Calculated properties

| compound | symmetry | case | theory | result | observed |
|---|---|---|---|---|---|
| vanadium beryllide (VBe12) | I4/mmm | - | r2SCAN meta-GGA | heat capacity Cv at 50 K 3 J/(mol K); heat capacity Cv at 100 K 31 J/(mol K); heat capacity Cv at 200 K 129 J/(mol K); heat capacity Cv at 298 K 202 J/(mol K); heat capacity Cv at 600 K 285 J/(mol K); heat capacity Cv at 1000 K 309 J/(mol K) | - |
| Ni5LaP2 | Immm | - | r2SCAN meta-GGA | convex hull distance ΔE_hull 23 meV/atom; cohesive energy (E_coh) 4.95 eV atom⁻¹; DOS(EF) 0.71 per eV per atom; Sommerfeld parameter γ from the bare DOS at EF 13.44 mJ/(mol K²); volumetric mass density 7.59 g/cm³ | - |
| magnesium peroxide (MgO2) | Pa-3 | - | r2SCAN meta-GGA | volume V at T = 300 K 9.55 Å³/atom; ρ(300 K) 3.26 g/cm³; static bulk modulus 143 GPa; bulk modulus of elasticity at 0 K 137 GPa; bulk modulus of elasticity at 300 K 135 GPa; Cp(300 K) 54.3 J/(mol K) | density 3.3 g/cm³ |
| RuTi3 | Fm-3m | - | PBEsol+DMFT | linear specific heat coefficient γ 25.676 mJ/(mol K²) | - |
| In4PtIrSr2 | Amm2 | - | r2SCAN meta-GGA | convex hull distance ΔE_hull 0.0 meV/atom; cohesive energy (E_coh) 3.91 eV atom⁻¹; DOS(EF) 0.41 per eV per atom; Sommerfeld parameter γ from the bare DOS at EF 7.76 mJ/(mol K²); volumetric mass density 8.68 g/cm³; heat of formation with spin-orbit effects included -0.651 eV atom⁻¹ | - |
| Re2LuBa4O12 | R-3m | - | r2SCAN meta-GGA | heat capacity Cv at 50 K 103 J/(mol K); heat capacity Cv at 100 K 209 J/(mol K); heat capacity Cv at 200 K 329 J/(mol K); heat capacity Cv at 298 K 388 J/(mol K); heat capacity Cv at 600 K 448 J/(mol K); heat capacity Cv at 1000 K 464 J/(mol K) | - |
| In5Mg2 | C2/c | - | r2SCAN meta-GGA | convex hull distance ΔE_hull 47 meV/atom; cohesive energy (E_coh) 2.25 eV atom⁻¹; DOS(EF) 0.45 per eV per atom; Sommerfeld parameter γ from the bare DOS at EF 7.42 mJ/(mol K²); volumetric mass density 6.04 g/cm³ | - |
| TaP2 | C2/m | - | r2SCAN meta-GGA | convex hull distance ΔE_hull 0.0 meV/atom; cohesive energy (E_coh) 5.66 eV atom⁻¹; DOS(EF) 0.05 per eV per atom; Sommerfeld parameter γ from the bare DOS at EF 0.33 mJ/(mol K²); volumetric mass density 8.44 g/cm³; heat of formation with spin-orbit effects included -0.751 eV atom⁻¹ | density 8.521 g/cm³ (X-ray) |
| Cu5NiRh4 | P3m1 | - | PBEsol+DMFT | linear specific heat coefficient γ 45.70 mJ/(mol K²) | - |
| Ru2Ni2La3P4 | P-3m1 | - | r2SCAN meta-GGA | convex hull distance ΔE_hull 62 meV/atom; cohesive energy (E_coh) 5.45 eV atom⁻¹; DOS(EF) 0.65 per eV per atom; Sommerfeld parameter γ from the bare DOS at EF 16.9 mJ/(mol K²); volumetric mass density 6.89 g/cm³ | - |
| CoW2Ta2 | I4/mmm | fixed Ta2W2Ru cell | PBEsol+DMFT | linear specific heat coefficient γ 26.485 mJ/(mol K²) | - |
| Nb2Au | P4/nmm | - | PBEsol+DMFT | linear specific heat coefficient γ 6.804 mJ/(mol K²) | - |
| Al3Tb5Ca | P6_3/mcm | - | r2SCAN meta-GGA | convex hull distance ΔE_hull 19 meV/atom; DOS(EF) 0.82 per eV per atom; Sommerfeld parameter γ from the bare DOS at EF 17.37 mJ/(mol K²); volumetric mass density 6.34 g/cm³ | - |
| Mg2Y4C | Cmmm | - | r2SCAN meta-GGA | convex hull distance ΔE_hull 0.0 meV/atom; cohesive energy (E_coh) 4.18 eV atom⁻¹; DOS(EF) 0.45 per eV per atom; Sommerfeld parameter γ from the bare DOS at EF 7.49 mJ/(mol K²); volumetric mass density 3.82 g/cm³ | - |
| CaHfSi2O7 | C2 | - | r2SCAN meta-GGA | heat capacity Cv at 50 K 25 J/(mol K); heat capacity Cv at 100 K 72 J/(mol K); heat capacity Cv at 200 K 142 J/(mol K); heat capacity Cv at 298 K 185 J/(mol K); heat capacity Cv at 600 K 241 J/(mol K); heat capacity Cv at 1000 K 261 J/(mol K) | - |
| HgTl2GeTe4 | I-42m | - | r2SCAN+rVV10 | heat capacity Cv at 50 K 131.2 J/(mol K); heat capacity Cv at 100 K 172.0 J/(mol K); heat capacity Cv at 200 K 191.2 J/(mol K); heat capacity Cv at 298 K 196.0 J/(mol K); heat capacity Cv at 600 K 198.4 J/(mol K); heat capacity Cv at 1000 K 199.2 J/(mol K) | - |
| AlPd14Fe | P4/mmm | - | r2SCAN meta-GGA | convex hull distance ΔE_hull 22 meV/atom; cohesive energy (E_coh) 4.31 eV atom⁻¹; DOS(EF) 0.95 per eV per atom; Sommerfeld parameter γ from the bare DOS at EF 36.0 mJ/(mol K²); volumetric mass density 11.11 g/cm³ | - |
| ordered TiTe0.5Se1.5 | C2/m | - | r2SCAN+rVV10 | convex hull distance ΔE_hull 5 meV/atom; cohesive energy (E_coh) 4.59 eV atom⁻¹; DOS(EF) 0.26 per eV per atom; Sommerfeld parameter γ from the bare DOS at EF 1.86 mJ/(mol K²); volumetric mass density 5.40 g/cm³; heat of formation with spin-orbit effects included -1.185 eV atom⁻¹ | - |
| Ir4MnSr2Ge3 | P-4m2 | - | r2SCAN meta-GGA | convex hull distance ΔE_hull 22 meV/atom; cohesive energy (E_coh) 5.34 eV atom⁻¹; DOS(EF) 0.34 per eV per atom; Sommerfeld parameter γ from the bare DOS at EF 8.0 mJ/(mol K²); volumetric mass density 10.79 g/cm³; heat of formation with spin-orbit effects included -0.619 eV atom⁻¹ | - |
| 4H-SiC | P63mc | - | DFT (PBEsol) | third-law entropy at 298.15 K 17.192 J/(mol K) | SiC (hexagonal, P63mc): standard entropy 3.94 cal/(mol K) (298.15 K) |
| CuSrSb | P-6m2 | - | r2SCAN+rVV10 | convex hull distance ΔE_hull 36 meV/atom; cohesive energy (E_coh) 3.75 eV atom⁻¹; DOS(EF) 0.21 per eV per atom; Sommerfeld parameter γ from the bare DOS at EF 1.47 mJ/(mol K²); volumetric mass density 5.82 g/cm³; heat of formation with spin-orbit effects included -0.794 eV atom⁻¹ | - |
| CuNi | Pnma | - | r2SCAN meta-GGA | convex hull distance ΔE_hull 52 meV/atom; cohesive energy (E_coh) 4.22 eV atom⁻¹; DOS(EF) 0.79 per eV per atom; Sommerfeld parameter γ from the bare DOS at EF 3.72 mJ/(mol K²); volumetric mass density 9.30 g/cm³ | - |
| Ag6Ti2HfMg3 | Cmmm | fixed Mg3HfTi2Pd6 cell | PBEsol+DMFT | linear specific heat coefficient γ 45.67 mJ/(mol K²) | - |
| FeLa6As2 | P-62m | - | r2SCAN+rVV10 | convex hull distance ΔE_hull 93 meV/atom; cohesive energy (E_coh) 4.77 eV atom⁻¹; DOS(EF) 0.95 per eV per atom; Sommerfeld parameter γ from the bare DOS at EF 20.07 mJ/(mol K²); volumetric mass density 6.92 g/cm³ | - |
| La11Au4In9 | Cmmm | - | r2SCAN meta-GGA | convex hull distance ΔE_hull 0.0 meV/atom; cohesive energy (E_coh) 4.03 eV atom⁻¹; DOS(EF) 0.67 per eV per atom; Sommerfeld parameter γ from the bare DOS at EF 38.2 mJ/(mol K²); volumetric mass density 8.02 g/cm³; heat of formation with spin-orbit effects included -0.775 eV atom⁻¹ | - |
| Co12BaB6 | R-3m | - | r2SCAN meta-GGA | convex hull distance ΔE_hull 53 meV/atom; cohesive energy (E_coh) 5.18 eV atom⁻¹; DOS(EF) 0.45 per eV per atom; Sommerfeld parameter γ from the bare DOS at EF 20.1 mJ/(mol K²); volumetric mass density 7.76 g/cm³ | - |
| TiZrGe | P4/nmm | - | PBEsol+DMFT | linear specific heat coefficient γ 5.889 mJ/(mol K²) | - |
| Ag2PtY | I4/mmm | - | r2SCAN meta-GGA | convex hull distance ΔE_hull 85 meV/atom; cohesive energy (E_coh) 4.48 eV atom⁻¹; DOS(EF) 0.30 per eV per atom; Sommerfeld parameter γ from the bare DOS at EF 2.84 mJ/(mol K²); volumetric mass density 11.01 g/cm³; heat of formation with spin-orbit effects included -0.570 eV atom⁻¹ | - |
| scandium monosulfide (ScS) | P6_3/mmc | - | PET-OMAD-S (machine-learned potential) | lowest zone-centre optic mode frequency (negative when imaginary) 207.4 cm^-1; directionally averaged linear coefficient of thermal expansion (CTE) at 300 K 13.83 ppm/°C; in-plane (⊥ c) coefficient of linear thermal expansion at 300 K 12.68 ppm/°C; linear thermal expansion coefficient parallel to the c axis at 300 K 16.14 ppm/°C; macroscopic Grüneisen parameter at 300 K 1.836; heat capacity at constant pressure (300 K) 45.86 J/(mol K) | - |
| MgCa4Se5 | R-3m | - | r2SCAN+rVV10 | vibrational entropy at 50 K 29 J/(mol K); vibrational entropy at 100 K 111 J/(mol K); vibrational entropy at 200 K 249 J/(mol K); vibrational entropy at 298 K 341 J/(mol K); vibrational entropy at 600 K 510 J/(mol K); vibrational entropy at 1000 K 636 J/(mol K) | - |
| MoWCd2N4 | P-6m2 | - | PBEsol+DMFT | linear specific heat coefficient γ 1.632 mJ/(mol K²) | - |
| Zn7CaO8 | P3m1 | - | r2SCAN meta-GGA | vibrational entropy at 50 K 29 J/(mol K); vibrational entropy at 100 K 101 J/(mol K); vibrational entropy at 200 K 240 J/(mol K); vibrational entropy at 298 K 357 J/(mol K); vibrational entropy at 600 K 603 J/(mol K); vibrational entropy at 1000 K 800 J/(mol K) | - |